First-principles data

We ran HSE06 with spin–orbit coupling on conduction-band electrons in Ba2GaSbO (space group P21/m) and found that its Seebeck coefficient at 600 K and a carrier concentration of 1e+18 cm⁻³ is -400 μV K⁻¹, its Seebeck coefficient at 600 K and a carrier concentration of 1e+19 cm⁻³ is -246 μV K⁻¹ and its Seebeck coefficient at 600 K and a carrier concentration of 1e+20 cm⁻³ is -101 μV K⁻¹.

When a single barium impurity atom in orthorhombic WTe2 is calculated with r2SCAN+rVV10 (remark: it replaces Te; with a chemical potential of -0.17 eV for the replaced atom), the solution energy E_sol (elemental solute reference) is -1.05 eV.

In the lab, Si0.5Ge0.5 (alloy, amorphous) shows an optical gap of 1.43 eV (film, hydrogenated a-Si,Ge:H, about 50 at.% Ge, magnetron sputtered, Tauc plot). When SiGe (space group Imm2) is calculated with HSE06, the calculated band-gap energy is 0.7 eV.

We ran r2SCAN on BaHgO2 (space group R-3m) (for T = 600 K) and found that its lattice thermal conductivity κL is 3.3 W m⁻¹ K⁻¹, its phonon thermal conductivity of the isotopically pure crystal is 3.3 W m⁻¹ K⁻¹, its phonon thermal conductivity for a grain size of 100 nm is 2.4 W m⁻¹ K⁻¹, its phonon thermal diffusivity is 2.0 mm²/s, its CV/V is 1.67 MJ/(m³ K) and its heat-capacity-weighted anharmonic phonon linewidth as a percentage of frequency is 7.7.